Calculated properties

Fe12Ga2SiGe (I4/mmm) by DFT-PBEsol (remark: another spin order may be lower) -> total magnetic moment 21.91 μB per formula unit
ZnO (F-43m) by DFT-r2SCAN -> total spin moment per formula unit 0.00 μB
CuNaO$_2$ (#62) by r2SCAN+U -> magnetic moment per formula unit 0.00 μB
(PH4)(PF3)2(PO2F2) (P2) by r2SCAN+rVV10 -> magnetic moment 0.00 μB/formula unit